Sr3CaN2F2 [R-3m, #166] by PBEsol (remark: doubtful) => m_h* (harmonic average over directions) 2.054 m0
BaCaMgBi2 [Cmc21, #36], conduction-band electrons by HSE06 with spin–orbit coupling => (S²σ/τ)_max at T = 600 K subject to abs(S) ≥ 100 μV/K 9.3 ×10¹⁰ W/(m K² s), (S²σ/τ)_max at T = 900 K subject to abs(S) ≥ 100 μV/K 18 ×10¹⁰ W/(m K² s)
CaZnO2 [Pnma] by HSE06 => V/N 12 Å3/atom
α-Mg2V2O7 [P21/c], interstitial H by r2SCAN with HSE06 band edges => ZPL for capture of a valence-band hole (initial charge state 0) 2.85 eV, lattice relaxation energy for hole capture by the 0 charge state 0.89 eV, ⟨ħω⟩ (h⁺ capture, initial q = 0) 89 meV, S (Huang–Rhys, lower bound) for h⁺ capture at q = 0 10.0, crossing-point barrier for nonradiative multiphonon hole capture by the center in charge state 0 1.09 eV, photoluminescence peak energy for radiative recombination of a valence-band hole with the defect in charge state 0 1.96 eV